Calculated properties

[PBEsol] Fe9AuSn2 [Cmmm] (remark: another spin order may be lower): magnetic moment per formula unit = 20.93 μB
[r2SCAN] orthorhombic Mn3Fe9Si4 [Amm2]: magnetic moment per formula unit = 29.94 μB
[r2SCAN+rVV10] tetragonal Na2PbCl4 [I4/mmm]: magnetic moment per formula unit = 0.00 μB
[r2SCAN] Mo3Co [Pm-3n]: magnetic moment per formula unit = 2.2 μB
[r2SCAN] orthorhombic Y2Sc3Ni3 [Pbcm] (remark: the magnetic order is undecided): magnetic moment per formula unit = 0.93 μB
[r2SCAN+U] Ho3Ni2TaO9 [P21/c] (remark: 4f moments left out): magnetic moment per formula unit = 0.00 μB
[r2SCAN] LiPt2Sb [Fm-3m]: magnetic moment per formula unit = 0.00 μB
[r2SCAN] D022 TaPd3 [I4/mmm]: magnetic moment per formula unit = 0.00 μB
[PBEsol] Sc4Ag3Zn [P4/mmm]: magnetic moment per formula unit = 0.00 μB
[r2SCAN] trigonal Cr2UO6 [P-31m]: magnetic moment per formula unit = 0.00 μB
[r2SCAN+rVV10] MnNb2S4 [Pc]: magnetic moment per formula unit = 0.00 μB
[r2SCAN] 1T-Li2NiO2: magnetic moment per formula unit = 0.00 μB